Q: What does PET-OMat-S (machine-learned potential) give for Pd₂Ni₃B₂ (C2/m)?
A: The cell volume (Z = 2) is 147.3 Å³.